Calculated properties

hexagonal Sc$_2$NS in P6$_3$/mmc, hexagonal, neutral vacancy on the nitrogen sublattice, 32 atoms per supercell by TM -> density of states within about 0.4 eV of the Fermi level 0.401 states/eV per atom
MgS–ZnS heterointerface, coherently strained to (001)-oriented Zn$_{0.5}$Mg$_{0.5}$S by HSE06+SOC -> electron barrier from the first layer into the second -0.319 eV, hole barrier from the first layer into the second -1.05 eV, theoretical first layer's gap 4.55 eV, theoretical second layer's gap 3.18 eV
LaPb$_3$(110) (Pm$\bar{3}$m)/Co$_2$MnSi(110) (Fm$\bar{3}$m), fit 2 by r2SCAN+rVV10 -> work of separation 2.13 J/m², shortest distance across 2.62 Å, contact potential -0.860 eV
orthorhombic Sc$_2$InN in Cmcm, orthorhombic by r²SCAN -> elastic constant (C44) 90.3 GPa, elastic constant (C55) 87.9 GPa, elastic constant (C66) 49.3 GPa